Computed values

Within r2SCAN, H interstitial at the Ti5Si3/Si interface with Ti5Si3(10-11) ∥ Si(001) (impurity sheet density 1.69×10¹⁴ cm⁻²) (remark: an idealized interface; this method failed its lab check) is found to have a shift of the electron barrier (doped less clean) of -0.01 eV.